Computed values

Formula	Symmetry	Theory	Result
LaZnPN	R3m	DFT-PBEsol	conventional cell volume (hexagonal axes, 12 atoms) 229.4 Å³
CaSn2Se2S	Amm2	HISS	conventional cell volume 624.1 Å³; number of atoms in the cell 24
Sc3MnC3	#63	DFT (r2SCAN)	conventional cell volume 365.5 Å³; number of formula units Z 4
In2SbAs	#122	r²SCAN+rVV10	conventional cell volume 499.8 Å³; number of formula units Z 4; volume per atom 31.24 Å³
La2(N3)NF2	C2/m	r²SCANh	conventional cell volume (Z = 4) 535.7 Å³
ordered Ga0.2Al0.8N	#71	hybrid DFT (HSE06)	conventional cell volume 168.5 Å³; number of atoms in the cell 20; volume per atom 8.423 Å³
rubidium tetraiodozincate (Rb2ZnI4)	#11	r²SCAN+rVV10	conventional cell volume 590.1 Å³; number of formula units Z 2; volume per atom 42.15 Å³
NbTaW2	#123	PET-OMat-S (machine-learned potential)	conventional cell volume 68.41 Å³; number of formula units Z 1
lanthanum copper oxysulfide (LaCuOS)	#129	B3LYP	conventional cell volume (8 atoms) 143.4 Å³
Fe4Co2PtNi3	Amm2	PET-OMat-S (machine-learned potential)	conventional cell volume 233.9 Å³; number of atoms in the cell 20; volume per atom 11.69 Å³
BaSrZn	#216	HISS	conventional cell volume (12 atoms) 542.4 Å³
GaAlTeO6	P42nm	DFT (r2SCAN)	conventional cell volume 179.8 Å³; number of formula units Z 2
CaZrCoSi	#129	DFT-PBE	conventional cell volume (Z = 4) 343.4 Å³
Hf2Te	#139	MS2	conventional cell volume 126.6 Å³; number of atoms in the cell 6
ScCd2	#180	DFT (r2SCAN)	conventional cell volume 198.0 Å³; number of formula units Z 3; volume per atom 22.00 Å³
Al3B3As4Sb2	#156	DFT-PBEsol	conventional cell volume 237.2 Å³; number of atoms in the cell 12; volume per atom 19.76 Å³
CaMg30TiO32	#123	r²SCAN+U	conventional cell volume (Z = 1) 609.3 Å³
zinc-blende gallium phosphide	-	PBEsol+D3(BJ)	conventional cell volume 156.5 Å³; number of atoms in the cell 8
ZrTaTiSi6	#3	DFT (r2SCAN)	conventional cell volume 134.8 Å³; number of formula units Z 1; volume per atom 14.97 Å³
BaSrTa2O6	#38	SevenNet-0 (machine-learned potential)	conventional cell volume 280.8 Å³; number of formula units Z 2
VGa	Cmcm	PET-MAD-S 1.6 (machine-learned potential)	conventional cell volume 111.7 Å³; number of formula units Z 4
Ba8RhAg2Au	#10	DFT (r2SCAN)	conventional cell volume 579.6 Å³; number of atoms in the cell 12
LiGaGe	#186	PET-OMAD-S (machine-learned potential)	conventional cell volume (Z = 2) 101.5 Å³; volume per atom 16.91 Å³
Pd7In	#139	PET-OMAD-S (machine-learned potential)	conventional cell volume 240.8 Å³; number of formula units Z 2
FeSnAs	#164	r²SCAN+rVV10	conventional cell volume (78 atoms) 1515 Å³
Mn2TiO6	#162	r²SCAN+U	conventional cell volume (9 atoms) 85.59 Å³
Ba3La4O9	#155	r²SCAN+D3(BJ)	conventional cell volume (hexagonal axes, 48 atoms) 940.2 Å³
hafnium silicate (HfSiO4)	#187	DFT-PBEsol	conventional cell volume 275.3 Å³; number of formula units Z 2
Au5Ag4	I4/mmm	PET-OMat-S (machine-learned potential)	conventional cell volume (Z = 2) 321.1 Å³; volume per atom 17.84 Å³
ordered Zr0.5Ti0.5N	#51	r²SCAN+D3(BJ)	conventional cell volume (8 atoms) 86.09 Å³
Ni2CuAl2	I4/mmm	DFT-PBEsol	conventional cell volume (Z = 2) 119.1 Å³
CuAu-type InGaP2	-	GFN1-xTB (tight binding)	conventional cell volume 96.24 Å³; number of formula units Z 1; volume per atom 24.06 Å³